## Al5NP3Sb in Cm
DFT-r2SCAN results
unit cell volume: 388.2 Å³
number of formula units Z: 2

## K2BiScTe4 in R-3m
DFT-HSE06 results
unit cell volume (hexagonal axes, 24 atoms): 833.5 Å³

## LaO2 in Cmcm
DFT-r2SCAN results
unit cell volume (Z = 4): 169.2 Å³
volume per atom: 14.10 Å³

## magnesium orthoborate (Mg3(BO3)2) in Pnnm
r²SCAN0 results
unit cell volume (22 atoms): 200.2 Å³
volume per atom: 9.100 Å³

## B1 indium nitride
DFT-PBE results
unit cell volume: 103.7 Å³
number of atoms in the cell: 8

## Nb2Co5Ir in I4/mmm
r²SCAN+rVV10 results
unit cell volume (16 atoms): 195.6 Å³
volume per atom: 12.23 Å³

## Pd3Pt2NiSi3 in Pm
DFT-r2SCAN results
unit cell volume: 124.1 Å³
number of formula units Z: 1

## BeCu2GeSe4 in I-42m
DFT-HSE06 results
unit cell volume: 327.2 Å³
number of formula units Z: 2
volume per atom: 20.45 Å³

## rock-salt calcium selenide
DFT-HSE06 results
unit cell volume (8 atoms): 209.6 Å³

## AgBi4Te7 in P-3m1
r²SCAN+rVV10 results
unit cell volume (12 atoms): 396.0 Å³

## ErPdIn in P-62m
DFT-PBE results
unit cell volume: 195.4 Å³
number of atoms in the cell: 9

## FePd4Zn3 in P4/mmm
DFT-r2SCAN results
unit cell volume: 111.1 Å³
number of formula units Z: 1